First-principles data

- Co3Si (I4/mmm): PBEsol+DMFT electronic specific heat coefficient 35.660 mJ/(mol K²)
- YHfAu4 (P4/mmm): r2SCAN convex hull distance ΔE_hull 3 meV/atom, cohesive energy 4.78 eV atom⁻¹, N(E_F) 0.25 per eV per atom, bare Sommerfeld coefficient 3.54 mJ/(mol K²), crystallographic density D_x 14.99 g/cm^3, formation enthalpy with spin-orbit coupling -0.779 eV atom⁻¹
- C14 CeOs2 (P6_3/mmc): r2SCAN convex hull distance ΔE_hull 0.0 meV/atom, cohesive energy 6.98 eV atom⁻¹, N(E_F) 1.04 per eV per atom, bare Sommerfeld coefficient 7.32 mJ/(mol K²), crystallographic density D_x 15.81 g/cm^3, formation enthalpy with spin-orbit coupling -0.265 eV atom⁻¹ [expt.: Sommerfeld coefficient = 21.99 mJ/(mol K²) (MgZn2 type)]
- ruthenium monophosphide (RuP) (Pnma), P = 12 GPa: PBEsol+DMFT electronic specific heat coefficient 3.424 mJ/(mol K²)
- TlMnMoO6 (P312): r2SCAN+U convex hull distance ΔE_hull 93 meV/atom, N(E_F) 0.20 per eV per atom, bare Sommerfeld coefficient 4.23 mJ/(mol K²), crystallographic density D_x 6.74 g/cm^3, formation enthalpy with spin-orbit coupling -1.594 eV atom⁻¹
- NiCo (Pmma), P = 9 GPa: PBEsol+DMFT electronic specific heat coefficient 40.78 mJ/(mol K²)
- KTb2CuTe4 (Cmcm): r2SCAN, harmonic, at constant volume harmonic heat capacity at 298 K by r2SCAN 195.2 J/(mol K)
- BaMg2Sb2 (I4/mmm): r2SCAN+rVV10 C_V at 50 K 53.5 J/(mol K), C_V at 100 K 88.0 J/(mol K), C_V at 200 K 112.0 J/(mol K), C_V at 298 K 118.5 J/(mol K), C_V at 600 K 123.0 J/(mol K), C_V at 1000 K 124.0 J/(mol K)
- A15 Nb3Au, -3.6% biaxial strain parallel to (001): PBEsol+DMFT electronic specific heat coefficient 17.812 mJ/(mol K²) [expt.: unstrained Nb3Au (A15, Pm-3n): Sommerfeld coefficient = 22.84 mJ/(mol K²)]
- MoMn2C (Pnma), double counting: fixed, bands: pbesol, kelvin: 600: PBEsol+DMFT at 600 K with a fixed double counting magnetic-ion contribution to the states at the poorer edge of the DMFT gap (0 if there is no gap or a wide band sets it) 0.00 %, electronic heat capacity coefficient by DMFT 16 mJ/(mol K²)
- ZnGeAs2 (R3m): r2SCAN convex hull distance ΔE_hull 72 meV/atom, cohesive energy 2.93 eV atom⁻¹, N(E_F) 0.12 per eV per atom, bare Sommerfeld coefficient 1.12 mJ/(mol K²), crystallographic density D_x 5.25 g/cm^3 [expt.: ZnGeAs2 (chalcopyrite, I-42d): density = 5.325 g/cm³ (298 K, X-ray)]
- Zr2NiGa3 (Cm): r2SCAN, harmonic, at constant volume harmonic heat capacity at 298 K by r2SCAN 141.0 J/(mol K)